Computed values

Q: What does r²SCAN give for K2NbO2F3 [Pnma, orthorhombic]?
A: The calculated least direct gap is 3.67 eV.

Q: What does AMSET without the carriers' screening of phonons (r2SCAN's bands fitted to HSE06's, with spin-orbit coupling) give for Lu3CuGeSe7 [P63, hexagonal]?
A: The share of polar phonons in the pure crystal's scattering of electrons at 900 K is 92 %, the ratio of the best axis's peak power factor with electrons at 900 K by AMSET to the worst axis's at that doping is 3.5, the peak power factor with electrons at 900 K by AMSET along the best axis is 11.5 μW/(cm K²), the conductivity with 10¹⁹ electrons per cm³ at 900 K by AMSET is 18 S/cm and the mobility with 10¹⁹ electrons per cm³ at 900 K by AMSET is 11 cm²/(V s).

Q: What does r²SCAN give for TmAlGe [Cmcm, orthorhombic]?
A: The permittivity at 633 nm (ε1) is 2.5 and the permittivity at 633 nm (ε2) is 26.

Q: What does PBEsol give for Ca4MgTe5 [Immm, orthorhombic]?
A: The volume is 30.2 Å³ per atom.